DFT results

Calculations on trigonal Nb2CBi2 in P-3m1 with r²SCAN yield a unit cell volume of 106.2 Å³ and a number of atoms in the cell of 5.
With r²SCAN, we obtain for tetragonal Cu2VO4 in I41/amd a unit cell volume (Z = 4) of 312.8 Å³.
Calculations on CsCl-type ScIr with r²SCAN yield a volume of the unit cell (2 atoms) of 33.14 Å³.
With LDA, we obtain for tetragonal ordered Hf0.5Ti1.5Pd in P4mm a unit cell volume (6 atoms) of 95.33 Å³.
With r²SCAN, we obtain for monoclinic Mg3Nb2S8 in C2/m a cell volume (Z = 2) of 574.6 Å³.
Calculations on tetragonal CdLaZnIn2 in I4mm with GGA-PBEsol yield a cell volume of 235.2 Å³ and a number of formula units Z of 2.
With r²SCAN, we obtain for rhombohedral LuCu3S3 in R-3 a cell volume V (hexagonal axes, 42 atoms) of 713.2 Å³.
With r²SCAN, we obtain for half-Heusler NbCoSb a volume of the unit cell of 210.4 Å³ and a number of formula units Z of 4.